Computed values

| Formula | Space group | Case | Method | Sb isomer shift δ (vs. InSb) [mm/s] | Quadrupole coupling eQV_zz at the Sb site [mm/s] | EFG tensor eigenvalue Vzz for Sb [×10²¹ V/m²] | Sb quadrupolar asymmetry parameter ηQ |
|---|---|---|---|---|---|---|---|
| Ba₅In₂Sb | I4/mcm | Sb-121 Moessbauer spectrometry | r2SCAN meta-GGA | 1.01 | -1.39 | 3.17 | 0.00 |
| Sb2AsTe | R-3m | 121Sb Mössbauer spectrum | r2SCAN+rVV10 | -4.13 | -0.56 | 1.28 | 0.00 |
| Sb(TeO3)Cl | Pnma | 121Sb Mössbauer spectrum | r2SCAN+rVV10 | -4.83 | 15.19 | -34.6 | 0.04 |
| Ca₂Pd₂Sb | C2/c | Sb-121 Moessbauer spectrometry | r2SCAN meta-GGA | 1.62 | -4.66 | 10.6 | 0.25 |
| CaSb2F12 | C2 | 121Sb Mössbauer spectrum | r2SCAN+rVV10 | 9.82 | -2.34 | 5.35 | 0.25 |
| SrPdSb | P6̄m2 | Sb-121 Moessbauer spectrometry | r2SCAN+rVV10 | 1.43 | 1.87 | -4.28 | 0.00 |
| Ga₂SbS₄ | P4/nnc | Sb-121 Moessbauer spectrometry | r2SCAN meta-GGA | -6.84 | 17.48 | -39.9 | 0.00 |
| CeSbTe | Pnma | 121Sb Mössbauer spectrum | r2SCAN+rVV10 | -1.03 | 18.80 | -42.9 | 0.01 |
| Na₄Sb₃AsSe₈ | R3̄m | Sb-121 Moessbauer spectrometry | r2SCAN+rVV10 | -8.45 | -0.63 | 1.43 | 0.66 |
| BaMgSbF₇ | P2₁/c | Sb-121 Moessbauer spectrometry | r2SCAN meta-GGA | -8.76 | 8.66 | -19.8 | 0.11 |
| ScSbO₃ | C2/c | Sb-121 Moessbauer spectrometry | r2SCAN meta-GGA | -4.63 | 16.25 | -37.1 | 0.36 |